CaY2S4 (Pnma), at 600 K by r2SCAN => lattice thermal conductivity κL of an individual 100 nm crystallite along the a axis 1.2 W m⁻¹ K⁻¹, intragranular κ_lat along the b axis (grain size 100 nm) 2.3 W m⁻¹ K⁻¹, phonon thermal conductivity in the c direction inside one 100 nm grain 1.1 W m⁻¹ K⁻¹
Rb2MnS2 (Ibam), at 300 K by r²SCAN+rVV10 => lattice thermal conductivity κL of an individual 100 nm crystallite along the a axis 0.95 W m⁻¹ K⁻¹, intragranular κ_lat along the b axis (grain size 100 nm) 0.61 W m⁻¹ K⁻¹, phonon thermal conductivity in the c direction inside one 100 nm grain 1.9 W m⁻¹ K⁻¹
BaMnTeO6 (P312), at 600 K by r²SCAN+U => lattice thermal conductivity κL of an individual 100 nm crystallite along the a axis 4.0 W m⁻¹ K⁻¹, intragranular κ_lat along the b axis (grain size 100 nm) 4.0 W m⁻¹ K⁻¹, phonon thermal conductivity in the c direction inside one 100 nm grain 1.8 W m⁻¹ K⁻¹
BaCaMgSb2 (Cmc2_1), at 600 K by r²SCAN+rVV10 => lattice thermal conductivity κL of an individual 100 nm crystallite along the a axis 1.1 W m⁻¹ K⁻¹, intragranular κ_lat along the b axis (grain size 100 nm) 0.83 W m⁻¹ K⁻¹, phonon thermal conductivity in the c direction inside one 100 nm grain 0.70 W m⁻¹ K⁻¹
NiScF5 (C2/c), at 300 K by r²SCAN+U => lattice thermal conductivity κL of an individual 100 nm crystallite along the a axis 4.6 W m⁻¹ K⁻¹, intragranular κ_lat along the b axis (grain size 100 nm) 2.5 W m⁻¹ K⁻¹, phonon thermal conductivity in the c direction inside one 100 nm grain 2.6 W m⁻¹ K⁻¹
AgCuPO4 (P21/c), at 300 K by r2SCAN => lattice thermal conductivity κL of an individual 100 nm crystallite along the a axis 0.96 W m⁻¹ K⁻¹, intragranular κ_lat along the b axis (grain size 100 nm) 1.3 W m⁻¹ K⁻¹, phonon thermal conductivity in the c direction inside one 100 nm grain 1.1 W m⁻¹ K⁻¹
ZnPtTeO6 (P-31c), at 300 K by r2SCAN => lattice thermal conductivity κL of an individual 100 nm crystallite along the a axis 7.4 W m⁻¹ K⁻¹, intragranular κ_lat along the b axis (grain size 100 nm) 7.4 W m⁻¹ K⁻¹, phonon thermal conductivity in the c direction inside one 100 nm grain 3.9 W m⁻¹ K⁻¹
BaIn2F8 (C2/m), at 300 K by r2SCAN => lattice thermal conductivity κL of an individual 100 nm crystallite along the a axis 2.6 W m⁻¹ K⁻¹, intragranular κ_lat along the b axis (grain size 100 nm) 2.0 W m⁻¹ K⁻¹, phonon thermal conductivity in the c direction inside one 100 nm grain 3.0 W m⁻¹ K⁻¹
AgCuGa2Te2Se2 (C2), at 300 K by r²SCAN+rVV10 => lattice thermal conductivity κL of an individual 100 nm crystallite along the a axis 1.3 W m⁻¹ K⁻¹, intragranular κ_lat along the b axis (grain size 100 nm) 1.1 W m⁻¹ K⁻¹, phonon thermal conductivity in the c direction inside one 100 nm grain 1.4 W m⁻¹ K⁻¹
Si2Se (Cmcm), at 600 K by r²SCAN+rVV10 => lattice thermal conductivity κL of an individual 100 nm crystallite along the a axis 9.4 W m⁻¹ K⁻¹, intragranular κ_lat along the b axis (grain size 100 nm) 0.57 W m⁻¹ K⁻¹, phonon thermal conductivity in the c direction inside one 100 nm grain 9.6 W m⁻¹ K⁻¹
CuGaTe2 (R3m), at 300 K by r²SCAN+rVV10 (remark: metallic, and in good metals electrons carry most of the heat; the lattice part leaves out scattering by electrons, so may be too high) => lattice thermal conductivity κL of an individual 100 nm crystallite along the a axis 5.2 W m⁻¹ K⁻¹, intragranular κ_lat along the b axis (grain size 100 nm) 5.2 W m⁻¹ K⁻¹, phonon thermal conductivity in the c direction inside one 100 nm grain 4.1 W m⁻¹ K⁻¹
CdZnS2 (P-4m2), at 600 K by r2SCAN => lattice thermal conductivity κL of an individual 100 nm crystallite along the a axis 3.6 W m⁻¹ K⁻¹, intragranular κ_lat along the b axis (grain size 100 nm) 3.6 W m⁻¹ K⁻¹, phonon thermal conductivity in the c direction inside one 100 nm grain 2.8 W m⁻¹ K⁻¹
SrLu2O4 (Cmcm), at 300 K by r2SCAN => lattice thermal conductivity κL of an individual 100 nm crystallite along the a axis 9.6 W m⁻¹ K⁻¹, intragranular κ_lat along the b axis (grain size 100 nm) 4.8 W m⁻¹ K⁻¹, phonon thermal conductivity in the c direction inside one 100 nm grain 3.9 W m⁻¹ K⁻¹
SnGeVO6 (P4_2nm), at 600 K by r²SCAN+U => lattice thermal conductivity κL of an individual 100 nm crystallite along the a axis 5.5 W m⁻¹ K⁻¹, intragranular κ_lat along the b axis (grain size 100 nm) 5.5 W m⁻¹ K⁻¹, phonon thermal conductivity in the c direction inside one 100 nm grain 6.0 W m⁻¹ K⁻¹
Cs4KLiGa2F12 (R-3m), at 300 K by r2SCAN => lattice thermal conductivity κL of an individual 100 nm crystallite along the a axis 0.74 W m⁻¹ K⁻¹, intragranular κ_lat along the b axis (grain size 100 nm) 0.74 W m⁻¹ K⁻¹, phonon thermal conductivity in the c direction inside one 100 nm grain 0.69 W m⁻¹ K⁻¹
RuN2 (Pnnm), at 600 K by r2SCAN (remark: metallic, and in good metals electrons carry most of the heat; by r2SCAN, their part is 23 W/(m K) at 300 K; the lattice part leaves out scattering by electrons, so may be too high) => lattice thermal conductivity κL of an individual 100 nm crystallite along the a axis 7.9 W m⁻¹ K⁻¹, intragranular κ_lat along the b axis (grain size 100 nm) 13 W m⁻¹ K⁻¹, phonon thermal conductivity in the c direction inside one 100 nm grain 8.6 W m⁻¹ K⁻¹
CoMnSc2O6 (P21/c), at 300 K by r²SCAN+U => lattice thermal conductivity κL of an individual 100 nm crystallite along the a axis 3.6 W m⁻¹ K⁻¹, intragranular κ_lat along the b axis (grain size 100 nm) 3.7 W m⁻¹ K⁻¹, phonon thermal conductivity in the c direction inside one 100 nm grain 3.0 W m⁻¹ K⁻¹
Mg3Al14O24 (Cm), at 600 K by r2SCAN => lattice thermal conductivity κL of an individual 100 nm crystallite along the a axis 5.8 W m⁻¹ K⁻¹, intragranular κ_lat along the b axis (grain size 100 nm) 7.8 W m⁻¹ K⁻¹, phonon thermal conductivity in the c direction inside one 100 nm grain 6.1 W m⁻¹ K⁻¹
AlF3 (Cmcm), at 300 K by r2SCAN => lattice thermal conductivity κL of an individual 100 nm crystallite along the a axis 8.1 W m⁻¹ K⁻¹, intragranular κ_lat along the b axis (grain size 100 nm) 7.1 W m⁻¹ K⁻¹, phonon thermal conductivity in the c direction inside one 100 nm grain 11 W m⁻¹ K⁻¹
K2PbO3 (P63/mcm), at 300 K by r2SCAN => lattice thermal conductivity κL of an individual 100 nm crystallite along the a axis 2.9 W m⁻¹ K⁻¹, intragranular κ_lat along the b axis (grain size 100 nm) 2.9 W m⁻¹ K⁻¹, phonon thermal conductivity in the c direction inside one 100 nm grain 1.8 W m⁻¹ K⁻¹
stibioclaudetite (SbAsO3), at 300 K by r²SCAN+rVV10 => lattice thermal conductivity κL of an individual 100 nm crystallite along the a axis 2.9 W m⁻¹ K⁻¹, intragranular κ_lat along the b axis (grain size 100 nm) 1.2 W m⁻¹ K⁻¹, phonon thermal conductivity in the c direction inside one 100 nm grain 2.4 W m⁻¹ K⁻¹
Ag3TaTe2Se2 (Cmm2), at 300 K by r²SCAN+rVV10 => lattice thermal conductivity κL of an individual 100 nm crystallite along the a axis 0.98 W m⁻¹ K⁻¹, intragranular κ_lat along the b axis (grain size 100 nm) 1.0 W m⁻¹ K⁻¹, phonon thermal conductivity in the c direction inside one 100 nm grain 1.0 W m⁻¹ K⁻¹
Pt2SeS (P-4m2), at 600 K by r2SCAN => lattice thermal conductivity κL of an individual 100 nm crystallite along the a axis 11 W m⁻¹ K⁻¹, intragranular κ_lat along the b axis (grain size 100 nm) 11 W m⁻¹ K⁻¹, phonon thermal conductivity in the c direction inside one 100 nm grain 9.7 W m⁻¹ K⁻¹
VOCl (Pmmn), at 300 K by r²SCAN+U+rVV10 => lattice thermal conductivity κL of an individual 100 nm crystallite along the a axis 14 W m⁻¹ K⁻¹, intragranular κ_lat along the b axis (grain size 100 nm) 12 W m⁻¹ K⁻¹, phonon thermal conductivity in the c direction inside one 100 nm grain 0.74 W m⁻¹ K⁻¹